r2SCAN meta-GGA gives Y8SiSe3S3 (R-3m, rhombohedral) a ρλ along the worst axis of 46.9 ×10⁻¹⁶ Ω m².
r2SCAN meta-GGA predicts that VPdPtAu intermetallic (P4mm, tetragonal) has a number of 5d electrons per gold atom in filled states of 9.7 and a centroid of the occupied Au 5d PDOS (EF = 0) of -4.26 eV.
r²SCAN+rVV10 predicts that C16H15AgN4O3S (P-1, triclinic) has an elastic stiffness constant C44 of 4.1 GPa, an elastic stiffness constant C55 of 7.8 GPa, an elastic stiffness constant C66 of 6.3 GPa, an elastic stiffness constant C14 of 0.5 GPa, an elastic stiffness constant C15 of 2.9 GPa and an elastic stiffness constant C16 of -2.4 GPa.
r2SCAN meta-GGA predicts that TbRhIn intermetallic (P-62m, hexagonal) has a compression modulus of 107 GPa.